Simulation summary

According to PBE+U, CdFeBO4 [Pnma, no. 62] has a net moment of 0.00 μB/formula unit.
According to r2SCAN+rVV10, Tl2ICl [P4/mmm, no. 123] has a net moment of 0.00 μB/formula unit.
According to r2SCAN+D4, ZrPo3 [P2_1/m, no. 11] has a net moment of 0.00 μB/formula unit.
At the r2SCAN+rVV10 level, SrAu2BiSb [P2_1/m, no. 11] shows a net moment of 0.00 μB/formula unit.
According to DFT-r2SCAN, FeCoAlGe [P4mm, no. 99] has a net moment of 0.37 μB/formula unit.
According to DFT-PBEsol, Zr6FeIn2 [P-62m, no. 189] has a net moment of 0.00 μB/formula unit.
According to DFT-r2SCAN, TiPd4In3 [Pmmn] has a net moment of 0.00 μB/formula unit.
At the DFT-r2SCAN level, Ba5Ta4O14 [C2/m, no. 12] shows a net moment of 0.00 μB/formula unit.
At the DFT-r2SCAN level, Zr3C2 [R-3m] shows a net moment of 0.00 μB/formula unit.
At the DFT-r2SCAN level, CaCu5-type SrCu5 shows a net moment of 0.00 μB/formula unit.
At the DFT-PBEsol level, U2NiZnSn2 [P-6m2, no. 187] (remark: another spin order may be lower) shows a net moment of 4.80 μB/formula unit.
According to DFT-r2SCAN, barium trimolybdate [P2_1/c, no. 14] has a net moment of 0.00 μB/formula unit.